Calculated properties

| Formula | Symmetry | Method | Result |
|---|---|---|---|
| cubic LaAlO3(110)/brownmillerite-type Ca2Al2O5(010) interface | - | r2SCAN+rVV10 with HSE06 band edges | VBM of LaAlO3 relative to Ca2Al2O5 -0.604 eV; CBM of LaAlO3 relative to Ca2Al2O5 -1.02 eV |
| SmFe4B | P6/mmm | DFT (r2SCAN) | G 83 GPa; elastic modulus 210 GPa |